Simulation summary

When 1T-CrTe₂ (space group P-3m1) is calculated with rVV10, the total magnetic moment per formula unit is 2.45 μB. When CaScAlSiO₆ (space group P2₁/c) is calculated with DFT (r2SCAN), the total magnetic moment per formula unit is 0.00 μB. When Al4GeO8 (space group Cmm2) is calculated with hybrid DFT (HSE06), the total magnetic moment per formula unit is 0.00 μB. We ran DFT (r2SCAN) on BaTlPb₂ (space group P4/mmm) and found that its total magnetic moment per formula unit is 0.00 μB. We ran LAK on L12-ordered Fe₃Pt and found that its total magnetic moment per formula unit is 9.56 μB. We ran DFT (r2SCAN) on Zr₅GaBi (space group P-6) and found that its total magnetic moment per formula unit is 0.00 μB. When Ba2RuO5 (space group P4/mmm) is calculated with DFT (r2SCAN), the total magnetic moment per formula unit is 0.00 μB. When TiAu2Ga (space group P4/mmm) is calculated with PBEsol+SOC (remark: another spin order may be lower), the total magnetic moment per formula unit is 0.76 μB. We ran DFT (r2SCAN) on Ba₃ReN₃ (space group P6₃/m) and found that its total magnetic moment per formula unit is 0.00 μB. We ran optB88-vdW on PtCo5Al6 (space group Cmmm) and found that its total magnetic moment per formula unit is 1.32 μB. We ran r2SCAN+U on NiP2O6 (space group C2/c) and found that its total magnetic moment per formula unit is 0.00 μB. We ran DFT (r2SCAN) on ScFeGa₃ (space group Pm-3m) and found that its total magnetic moment per formula unit is 0.00 μB. When Sr₂GaNbO₆ (space group R-3) is calculated with r2SCAN+rVV10, the total magnetic moment per formula unit is 0.00 μB. When CaSnO₃ (space group R-3) is calculated with hybrid DFT (HSE06), the total magnetic moment per formula unit is 0.00 μB. We ran AM05+U+SOC on UPS (space group P4/nmm) and found that its total magnetic moment per formula unit is 1.44 μB. We ran DFT (r2SCAN) on ZrPdP (space group Pnma) and found that its total magnetic moment per formula unit is 0.00 μB.